First-principles data

crystal  symmetry  functional  result
CsRbPdSi2 (cesium rubidium palladium silicide)  P3m1, trigonal  DFT-HSE06  unit cell volume (Z = 1) 219.1 Å³
intermetallic Mg2Ni  Fm-3m, cubic  DFT-PBEsol  cell volume V 224.0 Å³; number of formula units Z 4; volume per atom 18.67 Å³
RbCu4S3 (rubidium copper sulfide)  P4/mmm, tetragonal  PBE+D3  conventional cell volume 143.5 Å³; number of atoms in the cell 8; volume per atom 17.94 Å³
P8SeS3  P1  rVV10  unit-cell volume 275.7 Å³; number of formula units Z 1